Calculations on TaRbFr2Po4 [I-42m] with HSE yield a calculated direct band gap of 1.83 eV, a calculated band gap including spin-orbit coupling of 1.34 eV and a calculated E_g^dir (with SOC) of 1.34 eV. Calculations on Heusler AlMnFe2 with OFR2 yield a calculated direct band gap of 0.22 eV.